With r2SCAN meta-GGA, we obtain for Cu3 K1 Te2 (space group C2/m, No. 12) a unit cell volume (24 atoms) of 565.2 Å³.

With r2SCAN meta-GGA, we obtain for In2 O6 Te1 (space group P4₂/mnm, No. 136) a unit cell volume (Z = 2) of 222.5 Å³.

With AM05, we obtain for Co2 Ni1 W1 (space group P4/mmm, No. 123) a unit cell volume (Z = 1) of 44.85 Å³.

With HSE06 hybrid DFT, we obtain for LiZn2ScO4 (space group Ama2) a unit cell volume (32 atoms) of 389.3 Å³.